Computed values

At the r2SCAN + spin-orbit coupling level, holes in Cs2Pt in P63/mmc (remark: The undoped crystal's own electrons and holes change the coefficient by 10 μV/K or more up to 10¹⁸ per cm³ at 900 K, and the second set's often at heavier doping and lower temperature too. Those values hang on the gap, and on giving electrons and holes the same relaxation time. HSE06 gives these bands a gap of 2.17 eV; The holes are so heavy that they may hop rather than move in bands, which the calculation assumes) shows an absolute Seebeck coefficient S(T = 900 K) at doping level N = 1e+18 cm⁻³ of 506 uV/K, an absolute Seebeck coefficient S(T = 900 K) at doping level N = 1e+19 cm⁻³ of 703 uV/K, an absolute Seebeck coefficient S(T = 900 K) at doping level N = 1e+20 cm⁻³ of 509 uV/K and an absolute Seebeck coefficient S(T = 900 K) at doping level N = 1e+21 cm⁻³ of 311 uV/K.